Calculated properties

We ran the study of adsorption in HSE06+D4 (starting from r2SCAN's structures) on a hexagonal As$_7$Ca$_5$Ni$_9$(10$\bar{1}$0) slab (P$\bar{6}$) and found that its adsorption energy of H by HSE06+D4 is -0.63 eV.

We ran the study of adsorption in HSE06+D4 (starting from r2SCAN's structures) on a hexagonal AsKZn(0001) slab (P6$_3$/mmc) (remark: at this coverage) and found that its adsorption energy of H by HSE06+D4 is 0.82 eV.